Calculated properties

Compound & Symmetry & Functional & Remark & Result \\
\hline
IrCo7Ni2 & C2/m & GGA-PBEsol & - & unit-cell volume (20 atoms) 217.3 Å³ \\
AlTi2N3 & P3m1 & r2SCAN meta-GGA & - & unit-cell volume 763.6 Å³; number of atoms in the cell 78 \\
Ag$_{9}$NiTa$_{2}$ & P4/mmm & HISS & doubtful & volume of the conventional unit cell 211.4 Å³; number of atoms in the cell 12 \\
ScIrFeB2 & I-4m2 & r2SCAN meta-GGA & - & cell volume 114.6 Å³; number of atoms in the cell 10; volume per atom 11.46 Å³ \\
Sc3B5N8 & P3m1 & PBE+D3(BJ) & - & unit cell volume (Z = 1) 166.8 Å³ \\
CuGdSb$_{2}$ & P4/nmm & CHGNet 0.3.0 (machine-learned potential) & - & unit cell volume (8 atoms) 186.6 Å³; volume per atom 23.32 Å³ \\
MnP-type GePd & Pnma & PET-OMAD-S (machine-learned potential) & - & unit-cell volume 126.5 Å³; number of formula units Z 4 \\
CdO$_{4}$Zn$_{3}$ & Pm & MACE-MPA-0 (machine-learned potential) & - & unit cell volume 107.6 Å³; number of formula units Z 1 \\
HfLaNO$_{2}$ & I2$_{1}$2$_{1}$2$_{1}$ & MACE-MPA-0 (machine-learned potential) & - & unit cell volume 279.6 Å³; number of atoms in the cell 20; volume per atom 13.98 Å³ \\
Au$_{2}$NbRh$_{2}$Ti$_{2}$ & I4/mmm & r2SCAN meta-GGA & - & volume of the unit cell 223.9 Å³; number of formula units Z 2 \\
O$_{11}$SbScTi$_{4}$ & Cm & HSE06 hybrid DFT & - & volume of the unit cell 405.2 Å³; number of atoms in the cell 34 \\
O$_{5}$VY$_{2}$ & C2/c & r²SCAN+U & - & cell volume V 898.6 Å³; number of formula units Z 8 \\
Ti5MoIr6 & Immm & r2SCAN meta-GGA & - & volume of the unit cell 355.4 Å³; number of atoms in the cell 24 \\
Cr$_{3}$GdSi$_{2}$ & P6/mmm & r2SCAN meta-GGA & - & conventional cell volume 100.4 Å³; number of atoms in the cell 6 \\
Co6B & Pbcm & r2SCAN meta-GGA & - & unit-cell volume (28 atoms) 278.0 Å³ \\
C$_{24}$H$_{18}$N$_{6}$ & P-1 & rVV10 & - & conventional cell volume (Z = 1) 467.0 Å³ \\
Al$_{2}$CuTi & R3m & BLYP & - & volume of the unit cell (hexagonal axes, 12 atoms) 192.4 Å³ \\
PbSnCdSe3 & I4mm & HSEsol & - & unit-cell volume 311.3 Å³; number of formula units Z 2 \\
ordered Mg$_{0.2}$Cd$_{0.2}$Hg$_{0.6}$O & Cm & r2SCAN meta-GGA & - & volume of the conventional unit cell 267.9 Å³; number of atoms in the cell 20 \\
Ba$_{2}$Ga$_{3}$In$_{5}$ & P-4m2 & GGA-PBEsol & - & unit cell volume 262.8 Å³; number of formula units Z 1; volume per atom 26.28 Å³ \\
Co8Si3Ge & Pm-3m & PET-OMat-S (machine-learned potential) & - & volume of the conventional unit cell 150.3 Å³; number of formula units Z 1 \\
luzonite-type In$_{0.75}$Ga$_{0.25}$As & P-43m & DFT-LDA & - & conventional cell volume 208.6 Å³; number of atoms in the cell 8 \\
H$_{2}$Se$_{2}$TeTh$_{2}$ & R-3m & r²SCAN+rVV10 & - & unit-cell volume (hexagonal axes) 485.3 Å³; number of atoms in the cell 21; volume per atom 23.11 Å³ \\
pyrite-type GeN$_{2}$ & - & GGA-PBEsol & - & conventional cell volume (Z = 4) 102.8 Å³; volume per atom 8.564 Å³ \\